r²SCAN+rVV10 gives Li₄CaEuPb₂ (R-3m) a volume of the conventional unit cell (hexagonal axes) of 519.8 Å³ and a number of formula units Z of 3.
GGA-PBEsol predicts that CdHfBi2 (R-3m) has a cell volume V (hexagonal axes) of 323.5 Å³, a number of formula units Z of 3 and a volume per atom of 26.95 Å³.
r²SCAN+rVV10 gives TeS₇Br₂ (Pnma) a cell volume V (40 atoms) of 1118 Å³.
HSE06+D3 predicts that Zr₂TiS₂Se₄ (P3m1) has a volume of the conventional unit cell of 214.8 Å³ and a number of formula units Z of 1.
r²SCAN+rVV10 gives C40 niobium disilicide (P6₂22) a unit cell volume (9 atoms) of 130.4 Å³.
GGA-PBEsol predicts that ordered Sn₀.₂₅Ge₀.₅Si₀.₂₅O₂ (C2/m) has a unit cell volume of 231.1 Å³ and a number of atoms in the cell of 24.
SCAN gives ZrTaHf2 (Fm-3m) a conventional cell volume (16 atoms) of 325.4 Å³ and a volume per atom of 20.34 Å³.
PET-OMAD-S+D3(BJ) (machine-learned potential) gives minrecordite CaZnC₂O₆ a unit cell volume (hexagonal axes, Z = 3) of 313.9 Å³.
GGA-PBE gives La₂MnAlO₆ (R-3) a unit cell volume (hexagonal axes, 30 atoms) of 351.8 Å³.
r2SCAN meta-GGA predicts that rhombohedral perovskite cesium germanium chloride has a unit-cell volume (hexagonal axes) of 486.0 Å³ and a number of atoms in the cell of 15.
r2SCAN meta-GGA predicts that 4H-silicon carbide has a volume of the conventional unit cell of 82.64 Å³, a number of atoms in the cell of 8 and a volume per atom of 10.33 Å³.
GGA-PBEsol predicts that Cs2IBr (P4/mmm) has a unit cell volume of 168.3 Å³ and a number of formula units Z of 1.
DFT-LDA gives Al2NP (P3m1) a cell volume V (Z = 1) of 58.59 Å³ and a volume per atom of 14.65 Å³.
r²SCAN+rVV10 predicts that Ni₂PTe₂ (P6₃/mmc) has a volume of the unit cell (10 atoms) of 195.8 Å³ and a volume per atom of 19.58 Å³.
SevenNet-l3i5 (machine-learned potential) gives AgTlTe₂ (I-4m2) a unit-cell volume of 243.0 Å³ and a number of atoms in the cell of 8.
DFT-LDA gives ZrTiSi₂ (Pmmn) a conventional cell volume of 127.1 Å³ and a number of formula units Z of 2.
r2SCAN meta-GGA gives Be₂Al₂O₅ (C2/c) a unit cell volume of 286.6 Å³, a number of atoms in the cell of 36 and a volume per atom of 7.960 Å³.
PET-OMat-S (machine-learned potential) gives FeCo₂Pt₅ (Imma) a cell volume V (32 atoms) of 453.9 Å³.
r2SCAN meta-GGA gives ordered Cd₀.₂₅Mg₀.₂₅Hg₀.₂₅Zn₀.₂₅S (C2) a unit cell volume (16 atoms) of 372.5 Å³ and a volume per atom of 23.28 Å³.
TM gives Ba₃GaO (Pm-3m) a unit cell volume (Z = 1) of 156.4 Å³ and a volume per atom of 31.28 Å³.
GGA-PBE gives Rb₄SeS₄ (P-43m) a unit cell volume of 317.8 Å³ and a number of formula units Z of 1.
HSE06 hybrid DFT predicts that ordered ZrS₀.₅Se₀.₅Te (Imm2) has a unit-cell volume of 352.4 Å³ and a number of atoms in the cell of 12.
r2SCAN meta-GGA predicts that NaLi₂AsF₆ (R3) has a volume of the conventional unit cell (hexagonal axes, Z = 3) of 347.4 Å³ and a volume per atom of 11.58 Å³.
optB88-vdW gives In5GaPAs5 (P3m1) a cell volume (12 atoms) of 341.7 Å³.